DFT results

## AlTa4B in P4/mcc, no. 124
DFT-r2SCAN results
intraband plasma frequency: 3.74 eV
root-mean-square Fermi velocity: 4.34 ×10⁵ m/s
interconnect figure of merit ρλ: 15.9 ×10⁻¹⁶ Ω m²
minimum plasma energy ħω_p: 2.97 eV
maximum plasma frequency: 4.94 eV
resistivity scaling figure of merit ρλ for the best axis: 9.78 ×10⁻¹⁶ Ω m²

## Zr5Si3N in P6_3/mcm, no. 193
DFT-r2SCAN results
resistivity ρ at 300 K: 72.0 uOhm cm

## Al4GaAu3Ba2 in P-4m2, no. 115
DFT-r2SCAN results
Fermi-level density of states g(EF) in the presence of SOC: 0.53 per eV per atom

## Cm2SiCl2 in P-3m1, no. 164
r2SCAN+rVV10 shifted to the HSE06 gap results
refractive index in the long-wavelength limit: 3.83
electronic dielectric constant: 14.7
589 nm refractive index: 2.51
static electronic birefringence: 1.571
Δn at 589 nm: 1.657
photon energy hν at the 1 per micron onset of direct absorption: 0.60 eV